Simulation summary

formula; symmetry; theory; volume of the unit cell (12 atoms) [Å³]
NbBr5; No. 2; DFT-PBE; 489.8